First-principles data

Compound & Space group & System & Theory & Remark & Result \\
\hline
Ni20Zn3B6 & Fm-3m & - & DFT-r2SCAN & - & electronic density of states at the Fermi level N(E$_{F}$) 0.46 per eV per atom \\
NaSr$_{4}$Sb$_{3}$O$_{12}$ & P2$_{1}$/c & evaluated at temperature T = 600 K & DFT-r2SCAN & - & third- to second-order force ratio F$_{3}$/F$_{2}$ in percent at classical thermal displacements 21; four-phonon percentage of the total scattering rate of heat-carrying phonons 16; percentage contribution of tunneling to thermal conductivity 48 \\
Zr$_{3}$Ru$_{4}$Ga & P4/mmm & - & DFT-r2SCAN & - & mean imaginary dielectric constant ε₂ due to interband transitions at wavelengths of 800 to 2500 nm 20 \\
YPd$_{4}$Sn & Pbam & - & DFT-r2SCAN & - & spectral width of the hyperbolic regime 0.00 eV; mean imaginary dielectric constant ε₂ due to interband transitions at wavelengths of 800 to 2500 nm 40 \\
double perovskite Ba$_{2}$ZnMoO$_{6}$ & - & vacancy on the molybdenum sublattice & DFT-HSE06 & - & (3+/4+) level relative to the valence band maximum 0.60 eV; (3+/4+) level's depth below the conduction band minimum 3.02 eV; (6-/2-) level relative to the valence band maximum 2.40 eV; (6-/2-) level's depth below the conduction band minimum 1.22 eV \\
K$_{2}$Li$_{3}$I$_{5}$ & C2/m & - & DFT-HSE06 & - & calculated E$_{g}$^dir 5.01 eV; bandgap calculated with spin–orbit coupling (SOC) 4.71 eV; calculated lowest direct energy gap with spin–orbit effects 4.71 eV \\
KPrSiS$_{4}$ & P2$_{1}$ & - & DFT-r2SCAN & - & modulus of rigidity 14 GPa; Young's modulus 35 GPa \\
Li5I4Br & P3m1 & - & r2SCAN+rVV10 & - & d$_{NN}$(Li–Br) 2.49 angstrom; d$_{NN}$(Li–I) 2.73 angstrom \\
Cs$_{3}$Pu$_{2}$Br$_{7}$ & Cmmm & - & r2SCAN+rVV10 & - & J$_{s}$ 0.29 T; spin polarization at the Fermi level 94 % \\
TlAlO$_{2}$ & Fd$\bar{3}$m & electrons as charge carriers & HSE06 + spin-orbit coupling & - & (S²σ/τ)_max at T = 300 K 31 ×10¹⁰ W/(m K² s); (S²σ/τ)_max at T = 600 K 60 ×10¹⁰ W/(m K² s); (S²σ/τ)_max at T = 900 K 78 ×10¹⁰ W/(m K² s) \\
Au$_{2}$SiTe$_{4}$ & I$\bar{4}$2m & - & r2SCAN+rVV10 & - & plasma energy ħω_p 2.52 eV; Fermi velocity v$_{F}$ (rms) 3.75 ×10⁵ m/s; product of resistivity and mean free path 31.7 ×10⁻¹⁶ Ω m²; smallest intraband plasma frequency 2.33 eV; ħω_p (max) 2.87 eV; ρλ product along the best axis 27.1 ×10⁻¹⁶ Ω m² \\
stillwellite-type lanthanum borogermanate & P3$_{1}$ & interstitial hydrogen atom & r2SCAN with HSE06 band edges & further charges may be stable & (-/+) level relative to the valence band maximum 3.49 eV; (-/+) level's depth below the conduction band minimum 2.60 eV \\
Al$_{4}$BSb$_{5}$ & I$\bar{4}$m2 & - & r2SCANh & - & calculated VBM–CBM gap 0.89 eV \\
K$_{3}$Bi$_{3}$HfSe$_{8}$ & R$\bar{3}$m & evaluated at temperature T = 300 K & r2SCAN+rVV10 & - & third- to second-order force ratio F$_{3}$/F$_{2}$ in percent at classical thermal displacements 21; four-phonon percentage of the total scattering rate of heat-carrying phonons 7; percentage contribution of tunneling to thermal conductivity 19 \\
MgPtIn$_{4}$ & I4/mcm & - & DFT-r2SCAN & - & electronic density of states N(E$_{F}$) with SO coupling 0.36 per eV per atom \\
In$_{3}$Al$_{3}$P$_{2}$Sb$_{4}$ & P3m1 & - & DFT-PBEsol & - & calculated VBM–CBM gap 0.00 eV \\
La$_{6}$Mg$_{23}$Si & Fm$\bar{3}$m & (111) face & DFT-r2SCAN & - & E$_{surf}$ 0.87 J m-2 \\
rhombohedral RbLaS2(10-14)/cubic TiCoSb(110) interface & - & - & r2SCAN+rVV10 & - & separation work 0.971 J m-2; d$_{min}$ (film–substrate) 2.15 angstrom; interfacial dipole shift -1.96 eV \\
KCe(CO$_{3}$)$_{2}$ & C2/c & - & r2SCAN+U & - & distance to the convex hull 0.0 meV per atom; mass density 3.51 g cm⁻³ \\
YNbO4 & I41/amd & at 300 K & DFT-r2SCAN & - & third- to second-order force ratio F$_{3}$/F$_{2}$ in percent at classical thermal displacements 14; four-phonon percentage of the total scattering rate of heat-carrying phonons 12; percentage contribution of tunneling to thermal conductivity 16 \\
Ni$_{5}$Al$_{3}$ & Cmmm & - & DFT-PBEsol & - & minimum optical phonon frequency ω$_{min}$ at the Γ point (imaginary modes negative) 126.0 cm⁻¹ \\
Mg$_{2}$CdZnO$_{4}$ & P$\bar{4}$m2 & 4 GPa & DFT-r2SCAN & - & relative volume change -2.911 % \\
Zr$_{5}$BSn$_{3}$ & P6$_{3}$/mcm & uniaxial strain ∥ [1$\bar{1}$00]: -1% & DFT-r2SCAN & - & a-axis lattice constant 8.494 angstrom; c lattice constant 5.843 angstrom; mass density 7.441 g cm⁻³; mean nearest-neighbor separation 2.716 angstrom; d$_{min}$(Sn–first shell) 2.941 angstrom; maximum first-shell bond length around tin 3.712 angstrom \\
LiClF & P$\bar{1}$ & - & r2SCAN+rVV10 & - & distance to the convex hull 108 meV per atom; E$_{coh}$ 3.37 eV atom⁻¹; mass density 2.08 g cm⁻³ \\
Ca$_{2}$RhGa$_{2}$ & C2/m & - & DFT-r2SCAN & - & imaginary part of the interband dielectric function at 0.5 eV 69; imaginary part of the interband dielectric function at 0.75 eV 38; imaginary part of the interband dielectric function at 1 eV 29; imaginary part of the interband dielectric function at 1.25 eV 25; imaginary part of the interband dielectric function at 1.5 eV 24; imaginary part of the interband dielectric function at 2 eV 16 \\
HgZnS$_{2}$ & Cm & - & DFT-r2SCAN & - & elastic stiffness C44 29.2 GPa; elastic stiffness C55 24.2 GPa; elastic stiffness C66 16.8 GPa; elastic stiffness C15 2.3 GPa; elastic stiffness C25 7.1 GPa; elastic stiffness C35 -10.8 GPa \\
Pm-3m MgAg(100) on P312 SrGeTeO6(11-22) & - & - & r2SCAN+rVV10 & - & d$_{min}$ (film–substrate) 1.90 angstrom; interfacial dipole shift -0.289 eV \\
PdNi$_{2}$Ga & P4/mmm & - & DFT-r2SCAN & - & volume 12.3 Å³ per atom \\
SnGe$_{2}$Si$_{5}$ & Pmm2 & - & DFT-PBEsol & doubtful: the gap is so narrow that the bands may be inverted & m$_{e}$* 0.27 mₑ \\
HfTe & I41md & - & DFT-r2SCAN & - & imaginary part of the interband dielectric function at 0.5 eV 15; imaginary part of the interband dielectric function at 0.75 eV 22; imaginary part of the interband dielectric function at 1 eV 32; imaginary part of the interband dielectric function at 1.25 eV 32; imaginary part of the interband dielectric function at 1.5 eV 20; imaginary part of the interband dielectric function at 2 eV 17 \\
Ti$_{3}$RhIr$_{2}$ & Cmmm & - & DFT-r2SCAN & - & imaginary part of the interband dielectric function at 3 eV 23; imaginary part of the interband dielectric function at 5 eV 13 \\
In$_{2}$Ga$_{2}$PSb$_{3}$ & P3m1 & (11$\bar{2}$0) face, slab thickness = 8.7 Å & DFT-r2SCAN & - & E$_{surf}$ 0.42 J m-2 \\